Crystal & Space group & Case & Functional & Result \\
\hline
Ge5C & P21 & +4.5% uniaxial strain along [010] & DFT-r2SCAN & lowest optical phonon at the zone centre (negative if imaginary) 62.36 cm⁻¹ \\
TiCr2 & Fd-3m & +3% biaxial strain in the (001) plane & MACE-MPA-0 (machine-learned potential) & lowest optical phonon at the zone centre (negative if imaginary) 169.9 cm⁻¹ \\
CdI2-type SiS$_2$ & P-3m1, #164 & +0.5% uniaxial strain along [11-20] & PBEsol+D3(BJ) & lowest optical phonon at the zone centre (negative if imaginary) 250.7 cm⁻¹ \\
TiNBr & R-3m, #166 & -2% uniaxial strain along [11-20] & HSE06+D3(BJ) & lowest optical phonon at the zone centre (negative if imaginary) 87.27 cm⁻¹ \\
Ti2Cr & Cmcm & - & DFT-r2SCAN & lowest optical phonon at the zone centre (negative if imaginary) 117.8 cm⁻¹ \\
Ba$_3$Sb$_2$O$_8$ & R-3m, #166 & +2.4% biaxial strain in the (0001) plane, other dimensions held & DFT-PBEsol & lowest optical phonon at the zone centre (negative if imaginary) -63.59 cm⁻¹ \\
CuPtF6 & R-3 & +2% uniaxial strain along [0001], other dimensions held & DFT-PBEsol & lowest optical phonon at the zone centre (negative if imaginary) 111.2 cm⁻¹ \\
Mo$_3$HfS$_6$Te$_2$ & P3m1, #156 & - & r2SCAN+D3(BJ) & lowest optical phonon at the zone centre (negative if imaginary) 15.30 cm⁻¹ \\
InCdAsS & R3m, #160 & - & SOGGA & lowest optical phonon at the zone centre (negative if imaginary) 40.27 cm⁻¹ \\
Sc$_2$O$_2$Se & P-3m1, #164 & - & DFT-r2SCAN & lowest optical phonon at the zone centre (negative if imaginary) 149.5 cm⁻¹; mean lattice thermal conductivity at 300 K 12.57 W/(m K); lattice thermal conductivity across the c axis at 300 K 13.23 W/(m K); lattice thermal conductivity along the c axis at 300 K 11.24 W/(m K); mean lattice thermal conductivity at 300 K with a single isotope of each element 13.01 W/(m K) \\
HfSc$_2$SrO$_6$ & R-3, #148 & - & MACE-MPA-0 (machine-learned potential) & lowest optical phonon at the zone centre (negative if imaginary) 95.95 cm⁻¹ \\
Co$_2$YP$_2$ & I4/mmm, #139 & - & DFT-r2SCAN & lowest optical phonon at the zone centre (negative if imaginary) 164.7 cm⁻¹ \\